{"compound": "BiLu₂N", "space_group": "P4/nmm", "method": "HSE", "conventional cell volume [Å³]": 176.2, "number of atoms in the cell": 8, "volume per atom [Å³]": 22.03}
{"compound": "Pb₃SSe₂SnTe", "space_group": "Fmm2", "method": "GGA-PBEsol", "volume of the unit cell (Z = 8) [Å³]": 1822}
{"compound": "Cl₂Cs₃I₃Na₂", "space_group": "I4/mmm", "method": "r2SCAN+rVV10", "volume of the unit cell (20 atoms) [Å³]": 840.4}
{"compound": "Li2CrSe2", "space_group": "P-4m2", "method": "MACE-MPA-0 (machine-learned potential)", "volume of the conventional unit cell (5 atoms) [Å³]": 109.9, "volume per atom [Å³]": 21.97}